DFT results

PbMg$_4$SSe$_4$ (R3m)
functional: DFT-r2SCAN
unit cell volume (hexagonal axes): 645.8 Å³
number of formula units Z: 3
volume per atom: 21.53 Å³

Ta$_3$TiV$_2$Cu$_2$ (Pmm2)
functional: r²SCAN+D3(BJ)
unit-cell volume (8 atoms): 119.7 Å³
volume per atom: 14.97 Å³

SrC$_2$ (P$\bar{1}$)
functional: WC
unit cell volume (3 atoms): 55.93 Å³
volume per atom: 18.64 Å³

MgSnSeTe (P$\bar{6}$m2)
functional: DFT (LDA)
volume of the unit cell (8 atoms): 276.8 Å³

Mo$_6$Mn$_4$CoPd (I4/mmm)
functional: DFT-r2SCAN
unit cell volume (Z = 2): 323.9 Å³

ZnIn$_4$Ga$_3$ (C2/m)
functional: DFT-r2SCAN
cell volume V: 353.1 Å³
number of atoms in the cell: 16

wurtzite ZnTe (P6$_3$mc)
functional: MACE-MPA-0 (machine-learned potential)
unit cell volume (Z = 2): 119.7 Å³

2H-ZnSe
functional: DFT-PBE
unit cell volume (Z = 2): 94.26 Å³

tI32-BaGe$_3$
functional: DFT-PBEsol
cell volume: 749.4 Å³
number of formula units Z: 8
volume per atom: 23.42 Å³

Mn$_3$Fe$_2$Ge$_3$ (P6$_3$/mcm)
functional: DFT-r2SCAN
conventional cell volume: 219.2 Å³
number of atoms in the cell: 16
volume per atom: 13.70 Å³

RhP$_3$H$_6$ (R$\bar{3}$c)
functional: DFT-r2SCAN
cell volume V (hexagonal axes): 595.8 Å³
number of atoms in the cell: 60
volume per atom: 9.930 Å³

CuAu$_6$In$_2$ (P4$_2$/mnm)
functional: DFT-r2SCAN
unit cell volume (Z = 2): 317.3 Å³

NaCuInS$_3$ (Imm2)
functional: DFT-PBE
volume of the unit cell (12 atoms): 243.3 Å³

D022 NbAl$_3$
functional: DFT-PBEsol
conventional cell volume: 125.3 Å³
number of formula units Z: 2

Y4ZrNbZn6 (C2/m)
functional: SevenNet-l3i5 (machine-learned potential)
unit-cell volume: 499.8 Å³
number of formula units Z: 2

TlSc8Se3S9 (Cm)
functional: DFT-r2SCAN
unit cell volume (42 atoms): 1003 Å³